C (Cmcm) was studied in DFT-PBEsol, where its cell volume equals 145.9 Å³, its number of atoms in the cell equals 24 and its volume per atom equals 6.078 Å³.
triclinic Au2SrSiSSe3 (#1) was studied in r²SCAN+SOC, where its cell volume (8 atoms) equals 210.9 Å³ and its volume per atom equals 26.36 Å³.